r²SCAN+rVV10 gives Ga2Br2Cl (space group P-1) a formation energy relative to the convex hull of 18 meV atom⁻¹, a cohesive energy E_c of 2.94 eV atom⁻¹ and a ρ_calc of 4.01 g/cm³.
DFT (r2SCAN) gives K3MnH5 (space group I4/mcm) a formation energy relative to the convex hull of 0.0 meV atom⁻¹, a cohesive energy E_c of 2.18 eV atom⁻¹ and a ρ_calc of 1.79 g/cm³.
r²SCAN+U predicts that ScV2O6 (space group Cm) has a formation energy relative to the convex hull of 54 meV atom⁻¹ and a ρ_calc of 3.35 g/cm³.
r²SCAN+U gives Mn2TiO4 (space group P4322) a formation energy relative to the convex hull of 0.0 meV atom⁻¹ and a ρ_calc of 4.51 g/cm³. As measured, it has a density of 4.49 g/cm³ (α, slowly cooled).
DFT (r2SCAN) predicts that SrCa12Mg6 (space group R-3) has a formation energy relative to the convex hull of 86 meV atom⁻¹, a cohesive energy E_c of 1.93 eV atom⁻¹ and a ρ_calc of 1.71 g/cm³.
DFT (r2SCAN) predicts that CoGeS (space group P21) has a formation energy relative to the convex hull of 20 meV atom⁻¹, a cohesive energy E_c of 4.21 eV atom⁻¹ and a ρ_calc of 6.33 g/cm³.
r²SCAN+rVV10 predicts that Na2(NH3)H2 (space group Cm) has a formation energy relative to the convex hull of 60 meV atom⁻¹, a cohesive energy E_c of 2.62 eV atom⁻¹ and a ρ_calc of 1.14 g/cm³.
r²SCAN+U predicts that CdNiF6 (space group R-3) has a formation energy relative to the convex hull of 0.0 meV atom⁻¹ and a ρ_calc of 4.83 g/cm³.